Calculated properties

* Pb<sub>2</sub>TiO(SeO<sub>3</sub>)<sub>2</sub>ClF [P2<sub>1</sub>]: r²SCAN elastic constant C<sub>11</sub> 56.1 GPa, elastic constant C<sub>12</sub> 31.4 GPa, elastic constant C<sub>13</sub> 26.8 GPa, elastic constant C<sub>22</sub> 104 GPa, elastic constant C<sub>23</sub> 18.4 GPa, elastic constant C<sub>33</sub> 81.9 GPa
* CaYO2(O2) [Cm]: r²SCAN elastic constant C<sub>46</sub> 10.0 GPa
* AgIn<sub>2</sub>PSe<sub>2</sub> [I-4m2]: r2SCAN+rVV10 elastic constant C<sub>11</sub> 91.5 GPa, elastic constant C<sub>12</sub> 33.3 GPa, elastic constant C<sub>13</sub> 50.8 GPa, elastic constant C<sub>33</sub> 76.6 GPa, elastic constant C<sub>44</sub> 19.1 GPa, elastic constant C<sub>66</sub> 10.6 GPa
* K<sub>2</sub>Ga<sub>2</sub>Sb<sub>2</sub>O<sub>7</sub> [P-3m1]: r²SCAN elastic constant C<sub>11</sub> 136 GPa, elastic constant C<sub>12</sub> 59.6 GPa, elastic constant C<sub>13</sub> 16.0 GPa, elastic constant C<sub>33</sub> 52.2 GPa, elastic constant C<sub>44</sub> 9.7 GPa, elastic constant C<sub>14</sub> -0.1 GPa
* CsLuCdTe<sub>3</sub> [Cmcm]: r2SCAN+rVV10 elastic constant C<sub>44</sub> 9.9 GPa, elastic constant C<sub>55</sub> 18.7 GPa, elastic constant C<sub>66</sub> 14.7 GPa
* Ca<sub>3</sub>Au<sub>3</sub>Al<sub>8</sub> [C2/m]: r²SCAN elastic constant C<sub>44</sub> 57.4 GPa, elastic constant C<sub>55</sub> 37.5 GPa, elastic constant C<sub>66</sub> 46.1 GPa, elastic constant C<sub>15</sub> -4.7 GPa, elastic constant C<sub>25</sub> -18.3 GPa, elastic constant C<sub>35</sub> 13.5 GPa
* Sr<sub>3</sub>ZnAl<sub>3</sub> [C2/m]: r²SCAN elastic constant C<sub>46</sub> 4.6 GPa
* Zn2V3O8 [C2/m]: r2SCAN+U elastic constant C<sub>44</sub> 69.3 GPa, elastic constant C<sub>55</sub> 57.8 GPa, elastic constant C<sub>66</sub> 19.6 GPa, elastic constant C<sub>15</sub> 23.9 GPa, elastic constant C<sub>25</sub> -10.5 GPa, elastic constant C<sub>35</sub> -35.4 GPa